Simulation summary

FeSi-type RuSi (P2<sub>1</sub>3) by DFT-PBEsol -> frequency of the lowest Γ-point optical mode (negative values denote imaginary frequencies) 163.5 1/cm
BaSn (Cmcm) by DFT (r2SCAN) -> Ba phonon band center 74 1/cm, Sn phonon band center 92 1/cm
orthorhombic LaGaO<sub>3</sub> by GW (G0W0 from r2SCAN) -> calculated direct gap E<sub>g</sub>^dir 5.97 eV, QP renormalization factor Z<sub>VBM</sub> 0.78, renormalisation factor Z at the conduction-band minimum 0.83, calculated band gap including spin-orbit coupling 5.86 eV, calculated smallest same-k valence-to-conduction gap with SOC 5.97 eV; vs lab value: band gap 4.4 eV (orthorhombic perovskite)
orthorhombic TlCo<sub>2</sub>PaO<sub>6</sub> (Cmcm) by r2SCAN+U -> hole effective mass along [010] 4.1 m_e, hole effective mass along a 11 m_e, m<sub>h</sub>* (∥ c) 12 m_e
tetragonal CaLaMo<sub>2</sub>O<sub>8</sub> (I-4) by r2SCAN+U -> largest local spin moment inside an integration sphere 0.46 μ_B
In0.5625Al0.125Ga0.3125As/InAs0.3125P0.6875 on InP(001) by HSE06+SOC -> CBM of the second layer relative to the first layer 0.0811 eV, VBM of the first layer relative to the second layer 0.168 eV, calculated energy gap of the first layer 0.771 eV, calculated energy gap of the second layer 1.02 eV
CaZrMn4Si4 (P4/mmm) by DFT (r2SCAN) -> mean imaginary part of the interband dielectric function from 800 to 2500 nm 30
La2Pt3Ge (R-3m) by DFT (r2SCAN) -> mass per unit volume 12.97 g/cm³, energy relative to competing phases 132 meV/atom, cohesive energy 5.85 eV per atom, electronic density of states at the Fermi level N(E<sub>F</sub>) 0.55 per eV per atom
triclinic FeNbF<sub>6</sub> (P-1) by r2SCAN+U -> saturation magnetisation μ_0M_s 0.31 T
monoclinic NaNd<sub>2</sub>RuO<sub>6</sub> (P2<sub>1</sub>/c) by DFT (r2SCAN) -> Na phonon band center 264 1/cm, Nd phonon band center 130 1/cm, Ru phonon band center 265 1/cm, O phonon band center 410 1/cm
FrPbAs (R3m) by r2SCAN+rVV10 -> energy above the hull (EAH) 0.0 meV/atom, mass per unit volume 7.34 g/cm³, formation enthalpy with spin-orbit coupling -0.426 eV per atom
trigonal AcCoIrO<sub>6</sub> (P312) by r2SCAN+U -> Curie–Weiss temperature -112 K
tetragonal CoCuAg (I4mm), P = 8 GPa by DFT (r2SCAN) -> N(E) within ~0.2 eV of E<sub>F</sub> 0.693 states/eV per atom, average Fermi velocity 4.046 10⁵ m/s, spin polarisation near the Fermi level -60.89 %, largest on-site spin moment 1.926 μ_B
RbCuUSe3 (Cmcm) by r2SCAN+rVV10 -> energy above the hull (EAH) 0.0 meV/atom, cohesive energy 4.50 eV per atom, mass per unit volume 6.33 g/cm³, formation enthalpy with spin-orbit coupling -1.320 eV per atom
tetragonal SrAgLaIn (P4mm), in the SrMgLaIn lattice by DFT-PBEsol (remark: doubtful) -> average Fermi velocity 2.760 10⁵ m/s
tetragonal ordered In<sub>0.2</sub>Ga<sub>0.8</sub>As (I-4m2) by DFT-PBEsol -> frequency of the lowest Γ-point optical mode (negative values denote imaginary frequencies) 47.55 1/cm, κ<sub>l</sub>,avg (300 K) 17.48 W m-1 K-1, in-plane (⊥ c) lattice thermal conductivity at 300 K 20.21 W m-1 K-1, mean κ<sub>lat</sub> of the monoisotopic crystal at T = 300 K 17.65 W m-1 K-1
a-Al<sub>28.57</sub>Mg<sub>14.29</sub>O<sub>57.14</sub> (at.%), niobium dopant on an aluminum site, averaged over sites by hybrid DFT (HSE06) (remark: this method missed its lab check; a learned potential made the glass) -> vertical (Franck–Condon) +2 → +1 transition level above the VBM 4.50 eV, vertical transition level (+2 → +1), depth below the conduction band minimum 0.67 eV, vertical (Franck–Condon) +1 → +2 transition level above the VBM 1.56 eV, vertical transition level (+1 → +2), depth below the conduction band minimum 3.61 eV, vertical (Franck–Condon) 0 → +1 transition level above the VBM 2.30 eV, vertical transition level (0 → +1), depth below the conduction band minimum 2.87 eV
SrErCuS3 (Cmcm) by DFT (r2SCAN) -> modulus of elasticity in shear 19.1 GPa, Young's modulus 51.9 GPa, Poisson's ratio (μ) 0.36, mass per unit volume 5.36 g/cm³, bulk modulus 61.6 GPa, A^U 55
monoclinic NH<sub>4</sub>FeBP<sub>2</sub>O<sub>8</sub>(OH) (P2<sub>1</sub>/c) by r2SCAN+U -> main component V<sub>zz</sub> of the EFG tensor at B -0.22 ×10²¹ V/m², EFG asymmetry parameter η at the B site 0.52, modulus of the boron nuclear quadrupole coupling e²Qq/h 0.220 MHz, highest zero-field quadrupole resonance frequency of the B nuclei 0.115 MHz
monoclinic Ga<sub>3</sub>Al<sub>3</sub>Sb<sub>2</sub>PAs<sub>3</sub> (Cm) by DFT-PBEsol -> formation energy from the elements -0.29 eV per atom
monoclinic CsK(H<sub>6</sub>TeO<sub>6</sub>)(SO<sub>4</sub>) (P2<sub>1</sub>/c) by DFT (r2SCAN) -> n-type DOS effective mass 0.98 m_e, effective density of states for electrons at T = 300 K 2.4e+19 cm⁻³, CB1–CB2 separation 0.24 eV, hole DOS effective mass 34 m_e, N<sub>v</sub> at 300 K 4.9e+21 cm⁻³, energy spacing of the two uppermost valence bands 0.00 eV
cubic Ba<sub>3</sub>CaAu (Pm-3m) by MACE-MPA-0 (machine-learned potential) -> Voigt–Reuss–Hill shear modulus 6.51 GPa, Young's modulus E in the Hill approximation 16.89 GPa, elastic modulus C<sub>11</sub> 28.53 GPa, elastic modulus C<sub>12</sub> 6.44 GPa, elastic modulus C<sub>44</sub> 4.51 GPa, Hill-averaged Poisson ratio 0.296
monoclinic Pb<sub>2</sub>CrO<sub>4</sub>(TeO<sub>3</sub>) (P2<sub>1</sub>/c) by DFT (r2SCAN) -> mean atoms-in-molecules (AIM) charge on Pb 1.49 e, mean atoms-in-molecules (AIM) charge on Cr 2.16 e, mean atoms-in-molecules (AIM) charge on Te 2.39 e, mean atoms-in-molecules (AIM) charge on O -1.08 e
tetragonal ScAuP<sub>2</sub> (P4/nmm) by DFT (r2SCAN) -> dip position in the reflection spectrum 460 nm, reflectivity at the bottom of the spectral dip 47 %